DFT results

crystal, space group, functional, remark, result
C8H18N2O4, C2/m, r²SCAN+D3(BJ), -, unit cell volume 510.5 Å³; number of formula units Z 2
Sc6Al2C, Fm-3m, r²SCAN, -, unit cell volume (36 atoms) 718.2 Å³
Sr3Ca5N4Se, Cm, PBEsol, -, unit cell volume (26 atoms) 616.7 Å³
AlCu₂Ca, R3m, PBEsol, -, unit cell volume (hexagonal axes) 231.2 Å³; number of formula units Z 3
SbSO₃F, P2₁/m, PBEsol, doubtful, unit cell volume 204.3 Å³; number of formula units Z 2; volume per atom 17.02 Å³
ReLa₇Rb₂₄Sb₁₆O₄₈, Cm, r²SCAN, -, unit cell volume 4065 Å³; number of atoms in the cell 192; volume per atom 21.17 Å³
MnLiTeO₆, P312, r²SCAN, -, unit cell volume (Z = 1) 97.56 Å³
Al₅InP₆, C222, PBEsol, -, unit cell volume 508.5 Å³; number of atoms in the cell 24; volume per atom 21.19 Å³